Q: What does r2SCAN+rVV10 give for CsRbSnTe2Se (C2/m)?
A: The EFG V_zz (Cs) is 6.05 ×10²¹ V/m², the η_Q(Cs) is 0.10, the Cs NQCC (absolute value) is 0.501 MHz, the highest-frequency Cs NQR line is 0.107 MHz, the EFG V_zz (Rb) is -2.04 ×10²¹ V/m² and the η_Q(Rb) is 0.06.

Q: What does r²SCAN give for Li7MgCu4Si4 (P-43m)?
A: The formation energy from the elements is -0.27 eV per atom.

Q: What does r²SCAN give for TaMoPt6 (Pmm2)?
A: The reflectivity (450 nm) is 60 %, the reflectivity (550 nm) is 56 %, the reflectivity (633 nm) is 58 % and the reflectivity (650 nm) is 58 %.

Task: estimate the r2SCAN with HSE06 band edges result for a Mn substitutional on Si (Mn_Si) in BaSi7N10 (Pc) (at (0.42, 0.03, 0.34), Wyckoff 2a) (remark: further charges may be stable).
Answer: (0/1+) donor level above the valence band 1.60 eV, (0/1+) donor level below the conduction band 3.68 eV, (1-/0) acceptor level above the valence band 2.44 eV, (1-/0) acceptor level below the conduction band 2.83 eV, (2-/1-) double acceptor level above the valence band 3.16 eV and (2-/1-) double acceptor level below the conduction band 2.12 eV